| compound | symmetry | functional | n-type PF_max (600 K, τ = 10 fs) [μW/(cm K²)] | n-type PF_max (best axis, 600 K, τ = 10 fs) [μW/(cm K²)] | p-type PF_max (600 K, τ = 10 fs) [μW/(cm K²)] | maximum p-type power factor along the best axis at 600 K (τ = 10 fs) [μW/(cm K²)] | electron conductivity effective mass at n = 10²¹ cm⁻³ and 600 K [m_0] | thermoelectric power for 10²¹ electrons/cm³ at 600 K assuming a constant relaxation time [uV/K] |
|---|---|---|---|---|---|---|---|---|
| IOCl | R-3 | Boltzmann transport at a constant relaxation time (r²SCAN's bands fitted to HSE06's, with spin-orbit coupling) | 17.2 | 17.9 | 11.5 | 24.4 | 2.06 | -84 |